Computed values

Sr2RhCu2 (Immm) by DFT-r2SCAN => nearest-neighbour spacing d(Cu–Cu) 2.45 Å, shortest Rh–Cu distance 2.61 Å, shortest Sr–Rh distance 3.09 Å
monoclinic C12H24Br2CaN6O7 (No. 5) by DFT-HSE06 => electronic part of the relative permittivity (ε_el) 2.53, RI 1.59, birefringence δ 0.107, sub-bandgap reflectance 0.052, electronic polarizability volume 41.5 Å³ per formula unit
O-Nb glass (28.6 at.% Nb, balance O), oxygen-site hydrogen (H_O) by DFT-HSE06 (remark: this method missed its lab check; a learned potential made the glass; only 3 of 6 sites gave a value) => σ[ε_vert(-1→0) − E_VBM] over sites 0.28 eV
WTiAl10 (P312) by DFT-r2SCAN => basal-plane resistivity due to electron-phonon scattering at 300 K 48.33 micro-ohm cm, c-axis resistivity due to electron-phonon scattering at 300 K 82.13 micro-ohm cm, EPC constant λ 0.596, electron mean free path (EMFP) at 300 K 4.887 nm
Sr2PtAu (P4/mmm) by DFT-r2SCAN => real dielectric function ε_1(633 nm) 0.53, ε_2 at 633 nm 15
trigonal sodium rhodium telluride NaRhTe2 (No. 164) by DFT-r2SCAN => D_calc 6.299 g/cm3, ⟨d_NN⟩ 2.822 Å, lattice parameter along the a axis 4.064 Å, cell parameter along the c axis 7.022 Å, ⟨d⟩ from the Na site to its 14 NNs 3.620 Å
filled skutterudite LaOs4Sb12 by DFT-r2SCAN => unscreened Drude plasma energy 1.82 eV, ħω of the lowest plasmon 16.33 eV, solar absorptance of an opaque sample 53 %, luminous transmittance of a 10 nm thick film 20 %, mean imaginary part of the interband dielectric function from 800 to 2500 nm 6.3
rhombohedral LiAg2SbCl6 (No. 146) by DFT-HSE06 => computed band-gap energy 4.03 eV
tetragonal ordered Hf3In0.5Ga0.5 (No. 123) by DFT-r2SCAN => hyperbolic spectral bandwidth Δ(ħω) 0.00 eV, mean imaginary part of the interband dielectric function from 800 to 2500 nm 49
La5AgSe8 (I-4) by DFT-HSE06 => computed direct band gap 2.33 eV, computed band gap including spin-orbit coupling 2.13 eV
tetragonal intermetallic Mn2Rh9Ni (No. 123), nickel-site gold (Au_Ni), 1 in 4 by N12 (remark: doubtful) => DOS within ~0.4 eV of E_F 1.417 states/eV per atom, spin polarization P close to the Fermi level 28.24 %, total magnetic moment per cell 16.42 μ_B, largest single-site spin moment (m_max) 2.841 μ_B
orthorhombic intermetallic MnRh3 (No. 59) by DFT-r2SCAN => Mn 3d PDOS at E_F (states/eV/Mn atom) 0.62, Rh 4d PDOS at E_F (states/eV/Rh atom) 1.36